{"formula": "BaAu2GaGe", "sg": "P4/nmm", "xc": "r²SCAN+SOC", "unit cell volume (10 atoms) [Å³]": 225.1}
{"formula": "Ba2CuAgCd2S5", "sg": "Cm", "xc": "r²SCAN", "cell volume V (Z = 2) [Å³]": 523.4}
{"formula": "Na6Zn(SO4)4·2H2O", "sg": "P-1", "xc": "r²SCAN", "volume of the unit cell [Å³]": 370.6, "number of formula units Z": 1, "volume per atom [Å³]": 11.23}
{"formula": "GeSi2S6", "sg": "C2/c", "xc": "HSE", "unit-cell volume [Å³]": 835.6, "number of atoms in the cell": 36}
{"formula": "ThSn6Ru4Te6", "sg": "R-3", "xc": "GGA-PBEsol", "unit cell volume (hexagonal axes, Z = 6) [Å³]": 2429}
{"formula": "MgCdB4C4", "sg": "P2/m", "xc": "GGA-PBE", "unit cell volume (10 atoms) [Å³]": 102.7}
{"formula": "WReS2Se2", "sg": "P-6m2", "xc": "optB88-vdW", "unit cell volume (Z = 1) [Å³]": 117.9, "volume per atom [Å³]": 19.65}
{"formula": "AuSnBi", "sg": "F-43m", "xc": "HSE", "volume of the conventional unit cell (12 atoms) [Å³]": 325.2}
{"formula": "B1 silver(I) bromide", "xc": "r²SCAN", "unit cell volume [Å³]": 193.4, "number of atoms in the cell": 8}
{"formula": "α-zinc dichloride", "xc": "r²SCAN+rVV10", "cell volume V [Å³]": 288.4, "number of atoms in the cell": 12, "volume per atom [Å³]": 24.03}
{"formula": "AgAlGeSe3S", "sg": "P1", "xc": "MACE-MPA-0 (machine-learned potential)", "unit cell volume (Z = 1) [Å³]": 177.6}
{"formula": "Tb2Ni17Si8P", "sg": "Fmmm", "xc": "GGA-PBE", "volume of the unit cell (112 atoms) [Å³]": 1381}
{"formula": "In2AlP3", "sg": "I-4m2", "xc": "GFN1-xTB (tight binding)", "volume of the conventional unit cell (Z = 2) [Å³]": 294.7, "volume per atom [Å³]": 24.56}
{"formula": "InTe", "sg": "P3m1", "xc": "r²SCAN+rVV10", "volume of the conventional unit cell [Å³]": 138.7, "number of atoms in the cell": 4}
{"formula": "La2RhPdB2N2", "sg": "C2", "xc": "PET-OMat-S (machine-learned potential)", "unit cell volume (Z = 6) [Å³]": 690.4}
{"formula": "NiAuBi4", "sg": "C2/c", "xc": "r²SCAN+rVV10", "conventional cell volume [Å³]": 607.0, "number of formula units Z": 4}
{"formula": "Y4AsPS3", "sg": "P-6m2", "xc": "PET-OMat-S (machine-learned potential)", "unit cell volume [Å³]": 227.0, "number of atoms in the cell": 9}
{"formula": "LiMgH3", "sg": "R3c", "xc": "r²SCAN", "cell volume V (hexagonal axes) [Å³]": 280.8, "number of atoms in the cell": 30}
{"formula": "LiIr2Be", "sg": "Fm-3m", "xc": "GGA-PBE", "unit cell volume (16 atoms) [Å³]": 182.4}
{"formula": "Rb2HgZn2GeTe6", "sg": "C2/c", "xc": "r²SCAN", "unit cell volume [Å³]": 3478, "number of atoms in the cell": 96}
{"formula": "boron nitride", "sg": "P63/mmc", "xc": "LDA", "volume of the conventional unit cell (4 atoms) [Å³]": 34.63}
{"formula": "LaPt2Al2", "sg": "P4/mmm", "xc": "r²SCAN", "volume of the conventional unit cell [Å³]": 98.86, "number of formula units Z": 1}
{"formula": "MnP-type iridium monosilicide", "sg": "Pnma", "xc": "vdW-DF-cx", "unit cell volume [Å³]": 114.3, "number of formula units Z": 4, "volume per atom [Å³]": 14.29}
{"formula": "Y4GaAl", "sg": "C2/c", "xc": "r²SCAN", "volume of the conventional unit cell (24 atoms) [Å³]": 672.7, "volume per atom [Å³]": 28.03}
{"formula": "Co7FeNi8", "sg": "Fmmm", "xc": "GGA-PBE", "unit cell volume (Z = 4) [Å³]": 701.8}
{"formula": "Hf2Ti3VIn2C2", "sg": "Fmmm", "xc": "HSE", "unit cell volume (Z = 4) [Å³]": 631.5, "volume per atom [Å³]": 15.79}
{"formula": "antifluorite rubidium sulphide", "sg": "Fm-3m", "xc": "r²SCAN", "conventional cell volume (Z = 4) [Å³]": 469.1, "volume per atom [Å³]": 39.09}
{"formula": "CrTi2Te4", "sg": "C2/m", "xc": "r²SCAN", "cell volume V (14 atoms) [Å³]": 354.6}
{"formula": "Cu3Al2GaS6", "sg": "C2/m", "xc": "GGA-PBEsol", "cell volume V (Z = 2) [Å³]": 443.7}
{"formula": "zinc-blende tantalum mononitride", "xc": "GGA-PBEsol", "unit-cell volume (Z = 4) [Å³]": 105.0, "volume per atom [Å³]": 13.13}
{"formula": "Cs2PbO2", "sg": "P-1", "xc": "HSE", "volume of the unit cell (Z = 4) [Å³]": 591.8, "volume per atom [Å³]": 29.59}
{"formula": "Cu3Au2", "sg": "I4/mmm", "xc": "r²SCAN", "cell volume [Å³]": 139.3, "number of atoms in the cell": 10}